DFT results

Within r2SCAN+U, CoNiO3 (P-1, triclinic) is found to have a cell volume of 91.40 Å³ and a number of atoms in the cell of 10.
Within r2SCAN+U, FeRaF5 (P2_1, monoclinic) is found to have a unit-cell volume (Z = 2) of 209.0 Å³.
AuLuSrS3 (Cmcm, orthorhombic) was studied in PBEsol+D3, where its cell volume (24 atoms) equals 504.1 Å³.
VFeNa2O4 (C2/m, monoclinic) was studied in SevenNet-0 (machine-learned potential), where its conventional cell volume equals 176.4 Å³ and its number of formula units Z equals 2.
Within PET-OMat-S (machine-learned potential), PtSrGe3 (I4mm, tetragonal) is found to have a volume of the unit cell (10 atoms) of 211.5 Å³.
Within r2SCANh, Al24Sc7BiN32 (Cmm2, orthorhombic) is found to have a unit cell volume (Z = 2) of 1472 Å³ and a volume per atom of 11.50 Å³.
AlIn2GaN4 (I4/mmm, tetragonal) was studied in MACE-MPA-0 (machine-learned potential), where its conventional cell volume (16 atoms) equals 180.8 Å³.
In3AlCa2O8 (Pm, monoclinic) was studied in PBEsol, where its unit cell volume equals 181.8 Å³, its number of formula units Z equals 1 and its volume per atom equals 12.98 Å³.